Simulation summary

WNiB (space group Cmcm), on the lattice of TaNiB; r2SCAN; electron-phonon coupling constant λ: 0.387; electrons' mean free path at 300 K: 6.057 nm
rhombohedral RuAgF6 (space group #148), +1.2% uniaxial strain parallel to [0001]; HSE06; lattice constant a: 5.549 Å; lattice constant c: 15.39 Å; density: 3.919 g/cm³; mean distance to the nearest neighbour: 1.938 Å; shortest distance from F to its first shell of neighbours: 1.863 Å; longest distance from F to its first shell of neighbours: 1.863 Å
tetragonal Sc2Pt9Zn (space group #123); r2SCAN; resistivity times mean free path along worst axis: 15.8 ×10⁻¹⁶ Ω m²
orthorhombic In3AlP3Sb (space group #25); r2SCAN; lowest optical phonon at the zone centre (negative if imaginary): 62.68 cm⁻¹
Ge/Zn0.9375Cd0.0625Se on Al0.1875Ga0.8125As(110); HSE06 with spin–orbit coupling; hole barrier from the first layer into the second: 1.509 eV; calculated first layer's gap: 0.706 eV; calculated second layer's gap: 2.234 eV
CdTe0.9S0.1 (space group #186), random substitutional alloy; r2SCAN+rVV10; energy of formation: -0.53 eV per atom
orthorhombic BaYCuO3 (space group #63); r2SCAN; hole mass (along c): 1.6 m_e; hole mass (along a): 8.5 m_e; hole mass (along b): 14 m_e
monoclinic BiMnIn2S6 (space group #11); r2SCAN+rVV10; elastic constant (C11): 52.0 GPa; elastic constant (C12): 17.4 GPa; elastic constant (C13): 21.1 GPa; elastic constant (C22): 83.5 GPa; elastic constant (C23): 26.1 GPa; elastic constant (C33): 71.9 GPa
tetragonal SrAu2Ge2 (space group #139); r2SCAN; absorption of a small sphere in water (400 to 700 nm): 15 μm²/μm³; absorption of a small sphere in water (700 to 1350 nm): 8.7 μm²/μm³
trigonal LiIrTe2 (space group #164), +6.75% [11-20]/[1-100] shear strain; BEEF-vdW; lowest optical phonon at the zone centre (negative if imaginary): 129.9 cm⁻¹
tetragonal Ti4ZnGa11 (space group #99); r2SCAN; mean interband ε2 from 800 to 2500 nm: 29
rhombohedral Rb3Bi3SnS8 (space group #166); r2SCAN+rVV10; volume: 29.4 Å³ per atom
orthorhombic Bi2GeO5 (space group #62); r2SCAN; mean Bader basin volume (Bi): 19.5 Å³; mean Bader basin volume (Ge): 7.4 Å³; mean Bader basin volume (O): 14.6 Å³
trigonal Ho2CCl2 (space group #164); rev-vdW-DF2; density: 6.44 g/cm³; energy above competing phases: -21 meV/atom
monoclinic Rb2Ag2PdCl6 (space group #12); r2SCAN+rVV10; field gradient Vzz (Rb): -3.20 ×10²¹ V/m²; field gradient's asymmetry (Rb): 0.76; quadrupole coupling size (Rb): 10.3 MHz; highest NQR line (Rb): 5.65 MHz; field gradient Vzz (Ag): 11.8 ×10²¹ V/m²; field gradient's asymmetry (Ag): 1
tetragonal hafnium germanate (HfGeO4) (space group #141); HSE06; electronic permittivity: 3.77; refractive index: 1.94; birefringence: 0.101; reflectance below the gap: 0.103; electronic polarisability: 7.98 Å³ per formula unit
rhombohedral TaNb5C6 (space group #155); PBEsol; density of states within about 0.4 eV of the Fermi level: 0.424 states/eV per atom
LaFe2Al9 (space group P6/mmm); r2SCAN with spin–orbit coupling; magnetic anisotropy constant: 0.075 MJ/m³; magnetic anisotropy energy: 0.049 meV per magnetic atom
orthorhombic perovskite terbium cobaltite; r2SCAN+U; distance to the next valence band: 0.00 eV
MgRuGa, (100)-oriented slab, approximately 10 Å thick, indexed in the ordered unit cell, with Al on the outermost Ga sites; N12; calculated band gap: 0.00 eV
orthorhombic SnGe3O8 (space group #71); r2SCAN; mean longitudinal polar phonon: 78 meV
Al2SbAs (space group P-4m2), interstitial As, in the growth that favours it most; r2SCAN+rVV10 with HSE06 band edges; formation energy with Fermi level at valence band top (charge +1): 2.91 eV; formation energy with Fermi level at valence band top (charge 0): 3.18 eV; formation energy with Fermi level at valence band top (charge -1): 3.92 eV
Y2NiSi (space group Amm2), on the lattice of Y2IrSi; r2SCAN; density of states within about 0.2 eV of the Fermi level: 0.931 states/eV per atom; mean Fermi velocity: 2.254 10⁵ m/s
MgGeP2 (space group I-42d); optB86b-vdW; net moment: 0.00 μB per atom
monoclinic Cs2NaRhI4Br2 (space group #12); PBEsol; lowest optical phonon at the zone centre (negative if imaginary): 24.03 cm⁻¹; mean electronic relative permittivity: 4.127; long-wavelength refractive index (mean over directions): 2.031
Ca2BiMnO6 (space group Cmc21), at 300 K; r2SCAN+U; median speed (heat carriers along the best direction): 2.1 km/s; median lifetime (heat carriers along the best direction): 6.9 ps
S (space group P212121); r2SCAN+rVV10; electrons per atom (filled shells, S 3p): 4.1; band centre from the valence band top (filled shells, S 3p): -3.78 eV
TiTaNbIr (space group F-43m), -1.5% biaxial strain in the (001) plane; r2SCAN; lowest optical phonon at the zone centre (negative if imaginary): 156.3 cm⁻¹
ScZrAl (space group I4mm); r2SCAN; unscreened plasma energy of free electrons: 3.69 eV; least unscreened plasma energy over polarisations: 2.62 eV; lowest plasmon: 15.33 eV; plasmonic quality −ε1/ε2 at 633 nm: 0.09; sunlight absorbed by an opaque piece: 41 %; daylight through a 10 nm film: 23 %
trigonal CaMg2PAs (space group #156); r2SCAN; lattice constant a: 4.287 Å; lattice constant c: 7.037 Å
BaBiSbO6 (space group P-31c), O vacancy; r2SCAN with HSE06 band edges (remark: further charges may be stable); emission width at 300 K (electron capture at charge +2): 0.61 eV
triclinic LiSr8Cu3(AsO4)7(ClO4) (space group #1); r2SCAN+U; density: 4.05 g/cm³